Computed values

Formula, Space group, Method, Result
RuCo2Cu4Au2, "Immm, No. 71", DFT-r2SCAN, cell volume 238.7 Å³; number of atoms in the cell 18; volume per atom 13.26 Å³
In3PAs2, "P-3m1, No. 164", DFT-PBEsol, unit-cell volume 130.9 Å³; number of formula units Z 1
RbAuC2, "P4/mmm, No. 123", PET-OMat-S (machine-learned potential), volume of the unit cell 111.3 Å³; number of atoms in the cell 4; volume per atom 27.84 Å³
AlSiTe3, C2/m, DFT (LDA), conventional cell volume (Z = 4) 562.1 Å³; volume per atom 28.11 Å³
Pd3TeO6, "P-3m1, No. 164", HSE06+D3, conventional cell volume (10 atoms) 134.9 Å³
SrLiO2, "P4/mmm, No. 123", r2SCAN+D3(BJ)-ATM, conventional cell volume (4 atoms) 52.34 Å³
BaAuIn2Si, "I4mm, No. 107", DFT-PBEsol, unit cell volume 244.2 Å³; number of atoms in the cell 10; volume per atom 24.42 Å³
Ga2ScAsS3, "Cm, No. 8", DFT-r2SCAN, unit cell volume (Z = 2) 344.9 Å³
SrNi3, R-3m, DFT-PBEsol, "unit cell volume (hexagonal axes, 12 atoms) 211.0 Å³; volume per atom 17.58 Å³"
TaW3Mo2, "Cmm2, No. 35", DFT-r2SCAN, unit cell volume (Z = 2) 193.1 Å³
NbVC2, "R-3m, No. 166", DFT-r2SCAN, unit cell volume (hexagonal axes) 121.3 Å³; number of atoms in the cell 12
Pt4Sn, "I4/m, No. 87", DFT (LDA), unit-cell volume (Z = 2) 157.1 Å³; volume per atom 15.71 Å³
Ba2Ag6In, "P-3m1, No. 164", HISS, unit cell volume 231.1 Å³; number of formula units Z 1
copper aluminum diselenide, "R-3m, No. 166", PBE+U, unit cell volume (hexagonal axes) 272.5 Å³; number of atoms in the cell 12
Pt2Cu5Ge, Pbam, DFT-r2SCAN, unit-cell volume 206.2 Å³; number of formula units Z 2
MgY2Sc, "P4/mmm, No. 123", optPBE-vdW, unit cell volume 112.5 Å³; number of atoms in the cell 4
Pd5PbSb, "P4/mmm, No. 123", DFT-PBEsol, unit-cell volume 122.0 Å³; number of formula units Z 1
ZrPtGa2, "Pnma, No. 62", DFT-r2SCAN, cell volume 267.7 Å³; number of formula units Z 4
yttrium niobate, "Cmmm, No. 65", DFT-PBEsol, volume of the conventional unit cell 156.9 Å³; number of formula units Z 2
Ba2Y2O5, P4/mmm, DFT-r2SCAN, unit cell volume (Z = 1) 161.9 Å³
WFe3Ni4, "I4/mmm, No. 139", EAM (force field), unit-cell volume (Z = 2) 185.5 Å³
AgSe2, "Pa-3, No. 205", r2SCAN+rVV10, cell volume 271.2 Å³; number of formula units Z 4
copper monotelluride, "P42/mnm, No. 136", r2SCAN+rVV10, volume of the unit cell 188.6 Å³; number of formula units Z 4
Ta3SiN4, Pm-3m, DFT-r2SCAN, conventional cell volume 84.72 Å³; number of atoms in the cell 8; volume per atom 10.59 Å³